First-principles data

Compound & Theory & Remark & log10 of the doping limit in cm⁻³ \\
\hline
ZnTe doped with lithium (10^18.85 cm⁻³) and sulfur (10^20.7 cm⁻³) at a growth temperature of 1000 °C and an anion share of 1 & HSE (33% exact exchange) defect energies in mass action & in holes, at the solubility limit & 19.84 \\
InSe–GaSe alloy (10% GaSe) doped with Cd to 10^17.6 cm⁻³ and grown at 650 °C at anion share 0.75 & our DFT code (r2SCAN) & in holes, at the solubility limit & 17.86 \\
Si, doped with 10^19.8 cm⁻³ B and 10^18.4 cm⁻³ Sb, grown at 850 °C & VASP (PBEsol) & in holes, at the solubility limit & 19.57 \\
MoS2–WS2 alloy (10% WS2) doped with Nb to 10^20.6 cm⁻³, grown at 800 °C, anion share 0.7 and a hydrogen partial pressure of 10^−2 bar, with a post-growth anneal at 500 °C & VASP (PBEsol with hybrid band edges) & hydrogen from H2 or its compound with the anion, whichever gives it the lower chemical potential; in holes, at the solubility limit & 19.60 \\
GaSb:Mg (N_Mg = 10^18.5 cm⁻³, T_growth = 700 °C, anion share = 1) & VASP (PBEsol) & in holes, at the solubility limit & 20.12 \\
BP:Be (N_Be = 10^17.4 cm⁻³, T_growth = 1100 °C, anion share = 0) & VASP (PBEsol) & in holes, at the solubility limit & 19.59 \\
SnSe–SnS alloy (35% SnS) doped with Na to 10^19.86 cm⁻³ and grown at 510 °C at anion share 1 & VASP (PBEsol with hybrid band edges) & in holes, at the solubility limit & 20.14 \\
BP:Be (N_Be = 10^19 cm⁻³, T_growth = 1100 °C, anion share = 0.2) & VASP (PBEsol) & in holes, at the solubility limit & 19.73 \\